{"compound": "MgZnHg2Te4", "space_group": "I-42m", "method": "PET-MAD-S 1.6+D3(BJ) (machine-learned potential)", "unit cell volume [Å³]": 521.2, "number of atoms in the cell": 16}
{"compound": "CaLaFe4Ge4", "space_group": "P4/mmm", "method": "HSE06", "cell volume [Å³]": 186.0, "number of formula units Z": 1}
{"compound": "CoPt(NH3)4(C2O4)2·4H2O", "space_group": "I222", "method": "r2SCAN+U+rVV10", "unit cell volume (Z = 2) [Å³]": 756.0}
{"compound": "Ni9GaGe2", "space_group": "P-3m1, No. 164", "method": "HSE06", "remark": "doubtful", "volume of the unit cell [Å³]": 135.9, "number of atoms in the cell": 12}
{"compound": "TaCo4Rh", "space_group": "F-43m, No. 216", "method": "r²SCAN", "unit-cell volume [Å³]": 295.4, "number of formula units Z": 4, "volume per atom [Å³]": 12.31}
{"compound": "LaMn12C6", "space_group": "R-3m, No. 166", "method": "r²SCAN", "unit cell volume (hexagonal axes) [Å³]": 621.3, "number of atoms in the cell": 57, "volume per atom [Å³]": 10.90}
{"compound": "Dy4GaSbS9", "space_group": "Aea2", "method": "vdW-DF3-opt2", "unit-cell volume (Z = 8) [Å³]": 2569, "volume per atom [Å³]": 21.41}
{"compound": "Sr6N2BiAs", "space_group": "Fm-3m, No. 225", "method": "r²SCAN", "unit-cell volume (40 atoms) [Å³]": 1102}
{"compound": "ZrPd6Sb", "space_group": "P4/mmm", "method": "r²SCAN", "volume of the unit cell [Å³]": 129.0, "number of formula units Z": 1}
{"compound": "Nb3VC2N2", "space_group": "Cm, No. 8", "method": "PET-OMat-S (machine-learned potential)", "unit cell volume [Å³]": 173.8, "number of atoms in the cell": 16}
{"compound": "Sc2Cu2Sn", "space_group": "Cmmm, No. 65", "method": "PBEsol", "unit-cell volume [Å³]": 176.9, "number of formula units Z": 2}
{"compound": "Cd2Zn2S3Se", "space_group": "P3m1, No. 156", "method": "Stillinger-Weber (force field)", "unit-cell volume [Å³]": 184.6, "number of formula units Z": 1}
{"compound": "zincblende indium arsenide", "method": "revPBE+D3", "unit cell volume [Å³]": 225.6, "number of formula units Z": 4, "volume per atom [Å³]": 28.20}
{"compound": "BaHgP", "space_group": "P6_3/mmc, No. 194", "method": "PET-OMat-S (machine-learned potential)", "remark": "doubtful: it relaxed to a cell whose proportions differ from the given one's by over 8%", "unit cell volume (6 atoms) [Å³]": 178.5}
{"compound": "RbHIBr", "space_group": "R3m, No. 160", "method": "r2SCANh", "unit cell volume (hexagonal axes) [Å³]": 554.5, "number of formula units Z": 3}
{"compound": "Ca2RuBiO6", "space_group": "C2/m, No. 12", "method": "PBEsol", "volume of the conventional unit cell (20 atoms) [Å³]": 266.3}
{"compound": "EuPd2Sn2", "space_group": "P4/nmm", "method": "PET-OMat-S (machine-learned potential)", "unit cell volume (10 atoms) [Å³]": 233.7}
{"compound": "HgTeSe2", "space_group": "C2/m, No. 12", "method": "LDA", "remark": "doubtful: it relaxed to a cell whose proportions differ from the given one's by over 8%", "cell volume [Å³]": 204.8, "number of atoms in the cell": 8}
{"compound": "ZrSi3C2Ge2", "space_group": "P-4m2, No. 115", "method": "GFN1-xTB (tight binding)", "remark": "doubtful: it relaxed to a cell whose proportions differ from the given one's by over 8%", "cell volume V (Z = 1) [Å³]": 129.8}
{"compound": "Cd2CuGeO4", "space_group": "Cm, No. 8", "method": "r²SCAN", "unit-cell volume [Å³]": 224.2, "number of atoms in the cell": 16}
{"compound": "La2Pd3CuAl4", "space_group": "P-4m2", "method": "PET-OMAD-S (machine-learned potential)", "conventional cell volume [Å³]": 190.3, "number of atoms in the cell": 10, "volume per atom [Å³]": 19.03}
{"compound": "TiTa", "space_group": "P-3m1, No. 164", "method": "rSCAN", "cell volume V [Å³]": 71.28, "number of atoms in the cell": 4}
{"compound": "Li2CuHfO4", "space_group": "C2/m, No. 12", "method": "r²SCAN", "volume of the unit cell [Å³]": 329.0, "number of formula units Z": 4, "volume per atom [Å³]": 10.28}
{"compound": "NbCr4Al7", "space_group": "P4/mmm, No. 123", "method": "r²SCAN", "unit cell volume (Z = 1) [Å³]": 179.4}